Calculated properties

SevenNet-0 (machine-learned potential) predicts that La₂PdSi (Amm2, #38) has a lowest optical phonon at the zone centre (negative if imaginary) of 56.27 cm⁻¹.
r2SCAN with HSE06 band edges gives interstitial oxygen (Oᵢ) in CaGe₄O₉ (C2, #5) a zero phonon line (hole capture at charge -1) of 2.96 eV and a relaxation energy (hole capture at charge -1) of 2.45 eV.
HSE06 + SOC predicts that the ZnS₀.₀₆₂₅Te₀.₉₃₇₅/Zn₀.₇₅Mg₀.₂₅Te heterojunction, pseudomorphic on GaSb(001) has an electron barrier from the first layer into the second of 0.110 eV, a hole barrier from the first layer into the second of 0.167 eV, a calculated first layer's gap of 1.864 eV and a calculated second layer's gap of 2.140 eV.
r²SCAN predicts that TcPt₃ (I4/mmm, #139) has an absorption of a small sphere in water (400 to 700 nm) of 7.7 μm²/μm³ and an absorption of a small sphere in water (700 to 1350 nm) of 1.7 μm²/μm³.
r2SCAN+rVV10 gives BaZnS₂ (Pnma, #62) a bulk over shear modulus of 2.01, a longitudinal sound speed of 4.53 km/s, a transverse sound speed of 2.48 km/s, a mean sound speed of 2.76 km/s, a Debye temperature of 283 K and a minimum lattice thermal conductivity of 0.63 W/(m K).
r²SCAN predicts that Y₂MgRuC (P4/mmm, #123) has a unscreened plasma energy of free electrons of 3.10 eV, a least unscreened plasma energy over polarisations of 2.95 eV, a lowest plasmon of 14.71 eV, a sunlight absorbed by an opaque piece of 48 %, a daylight through a 10 nm film of 26 % and a width of hyperbolic range of 0.00 eV.
r2SCAN+rVV10 predicts that tungsten on the molybdenum site (W_Mo) in YMoN₃ (C2/c, #15) (1 in 8) has a calculated widest gap near the Fermi level of 2.363 eV and a calculated gap between filled and empty levels of 2.363 eV.
GGA-PBEsol predicts that Cu₅Bi (C2/m, #12) has a lowest optical phonon at the zone centre (negative if imaginary) of -32.56 cm⁻¹.
r²SCAN gives NaNbO₃ (phase Q) an electron mass (along a) of 0.40 m_e, an electron mass (along c) of 0.79 m_e and an electron mass (along b) of 0.93 m_e.
GGA-PBEsol predicts that In₃Al₄As₇ (R3m, #160) (remark: doubtful) has a mean electronic relative permittivity of 11.55, a mean lattice thermal conductivity at 300 K of 16.73 W/(m K), a lattice thermal conductivity across the c axis at 300 K of 19.95 W/(m K), a lattice thermal conductivity along the c axis at 300 K of 10.31 W/(m K), a mean lattice thermal conductivity at 300 K with a single isotope of each element of 16.75 W/(m K) and a long-wavelength refractive index (mean over directions) of 3.398.
PBEsol+DMFT gives K2ZnCoH6 (P-3m1) a calculated band gap of 0.00 eV.
r2SCAN with HSE06 band edges predicts that interstitial fluorine (Fᵢ) in ZnPtF₆ (R-3, #148) (in the growth that favours it most) (remark: further charges may be stable) has a formation energy with Fermi level at valence band top (charge 0) of 2.22 eV and a formation energy with Fermi level at valence band top (charge -1) of 4.68 eV.
r2SCAN and r2SCAN+rVV10 predicts that 3R-WSe₂ (remark: signs depend on the cell's orientation) has a Pockels coefficient (r33) of 1.23 pm/V, a Pockels coefficient (r22) of 0.47 pm/V, a Pockels coefficient (r51) of 0.14 pm/V and a Pockels coefficient (r13) of 0.06 pm/V.
r2SCAN+U gives CuNi2Ge4O12 (P-1) an electrons per atom (filled shells, Cu 3d) of 9.2, a band centre from the valence band top (filled shells, Cu 3d) of -3.44 eV, an electrons per atom (filled shells, Ni 3d) of 8.1, a band centre from the valence band top (filled shells, Ni 3d) of -2.82 eV, an electrons per atom (filled shells, Ge 4s) of 0.5 and a band centre from the valence band top (filled shells, Ge 4s) of -8.06 eV.
r²SCAN predicts that LaSc₂Cu₆ (P6/mmm, #191) has a unscreened plasma energy of free electrons of 4.60 eV, a least unscreened plasma energy over polarisations of 4.22 eV, a lowest plasmon of 12.11 eV, a plasmonic quality −ε1/ε2 at 633 nm of 1.1, a sunlight absorbed by an opaque piece of 33 % and a daylight through a 10 nm film of 44 %.
r2SCAN+U gives Mg₁₀Mn₂V₃O₁₅ (Cm, #8) a largest atomic moment of 4.20 μB, a magnetisation of 0.00 T and a lead of parallel spins over the best other order of -118 meV per magnetic atom.
r2SCAN+rVV10 gives Kr (P6₃/mmc, #194) a volume of 43.1 Å³ per atom.
DFT-LDA gives BaSrGeS₄ (P2₁/m, #11) (remark: doubtful: it includes the strain energy of another functional's geometry) a formation energy of -1.57 eV per atom.
r2SCAN+rVV10 gives Sm(0001) deposited on KCl(100) (remark: this method failed a lab check: work of separation) a work of separation of 0.44 J/m².
r²SCAN predicts that SrZnGa (C2/m, #12) (remark: metallic, and in good metals electrons carry most of the heat) has a bulk over shear modulus of 1.54, a longitudinal sound speed of 3.93 km/s, a transverse sound speed of 2.32 km/s, a mean sound speed of 2.57 km/s, a Debye temperature of 267 K and a minimum lattice thermal conductivity of 0.58 W/(m K).
r²SCAN gives BaSnSb₂S₆ (C2/c, #15) a magnetic moment of 0.00 μB per atom.
HSE gives BaPdCuAl (R3m) an elastic constant C44 of -4.97 GPa.
r2SCAN + SOC predicts that LaF₃ (P6₃/mmc, #194) has a valence spin splitting of 0.00 meV, a valence spin splitting coefficient α of 0.00 eV Å, a conduction spin splitting of 0.00 meV and a conduction spin splitting coefficient α of 0.00 eV Å.
r2SCAN+rVV10 with HSE06 band edges predicts that a MgPd(110)/As₂Se₃(010) stack (remark: this method failed a lab check: a barrier's change between two metals on one substrate) has an electron barrier of 1.19 eV and a hole barrier of 0.771 eV.
r²SCAN predicts that the (010) face of Pd₃B (Pnma, #62) has a surface energy of 1.57 J/m².
r²SCAN predicts that GaRuSbO₆ (P4₂nm, #102) (at 300 K) has a frequency below which heat is carried in 100 nm grains (50%) of 129 cm-1 and a frequency below which heat is carried in 100 nm grains (90%) of 259 cm-1.
BEEF-vdW gives NpGa3 (P4/mmm) (remark: not the ground state) a magnetic moment of 0.00 μB per atom.
PET-MAD-S 1.6 (machine-learned potential) predicts that In₂CoNiSn₂ (R3m, #160) (-0.8% biaxial strain in the (11-20) plane) has an energy relative to the unstrained cell of 1.455 meV/atom and a mean in-plane stress, positive in tension of -1.481 GPa.
r²SCAN gives non-crystalline Ga₀.₁₄Ge₀.₂₇Si₀.₁₃Te₀.₄₆ (remark: a learned potential made the glass) a static dielectric constant of 17.302.
HSE06 + SOC predicts that holes in Ga4As3N (P-43m) has a highest power factor over relaxation time (with a coefficient of at least 100 microvolt per K, 300 K) of 5.7 ×10¹⁰ W/(m K² s).
r2SCAN+D3(BJ) predicts that thallium on the gallium site (Tl_Ga) in MgGa₂SnAs₄ (I-42m, #121) (1 in 8) (remark: doubtful: it includes the strain energy of another functional's geometry) has a substitution energy of 1.06 eV.
r²SCAN gives KCu₂Sc₃Se₆ (C2/m, #12) a field gradient Vzz (K) of -1.62 ×10²¹ V/m², a field gradient's asymmetry (K) of 0.48, a quadrupole coupling size (K) of 2.37 MHz, a highest NQR line (K) of 1.23 MHz, a field gradient Vzz (Cu) of 2.07 ×10²¹ V/m² and a field gradient's asymmetry (Cu) of 0.82.